DFT results

1. hexagonal indium(III) nitride: DFT-r2SCAN In–N nearest-neighbor distance 2.16 Å
2. Pt3Au (Pmmm, No. 47): DFT-r2SCAN E_f 0.05 eV/atom
3. amorphous Si60Al40 oxynitride with 22% N: r2SCAN with HSE06's shift (remark: a learned potential made the glass) calculated Eg (Tauc) 5.751 eV, real part of the refractive index at 633 nm 1.686
4. Y3Fe2Ir4 (P-1, No. 2): DFT-r2SCAN magnetization 0.012 T, spin polarization at the Fermi level 9 %